compound & symmetry & case & functional & remark & result \\
\hline
SnBeAsP & No. 24 & O_As, optimal growth conditions for forming the defect & r2SCAN with HSE06 band edges & - & formation energy (charge +1, Fermi level at VBM) 3.51 eV; formation energy (charge 0, Fermi level at VBM) 3.68 eV; formation energy (charge -1, Fermi level at VBM) 3.91 eV; formation energy (charge -2, Fermi level at VBM) 5.12 eV; formation energy (charge -3, Fermi level at VBM) 6.70 eV \\
Mg5BaAs4 & No. 164 & Ba_Mg, Wyckoff position 1b at (0, 0, 0.5), most favourable chemical potential limit for the defect & r2SCAN with HSE06 band edges & - & formation energy (charge 0, Fermi level at VBM) 0.94 eV \\
MgS & F-43m & Li on Mg's site, in the growth that favours it most & r2SCAN with HSE06 band edges & - & formation energy (charge +1, Fermi level at VBM) 0.93 eV; formation energy (charge 0, Fermi level at VBM) 1.15 eV; formation energy (charge -1, Fermi level at VBM) 2.63 eV \\
Al4C2SeS & No. 82 & N_S, optimal growth conditions for forming the defect & r2SCAN with HSE06 band edges & further charges may be stable & formation energy (charge 0, Fermi level at VBM) 3.36 eV; formation energy (charge -1, Fermi level at VBM) 3.83 eV \\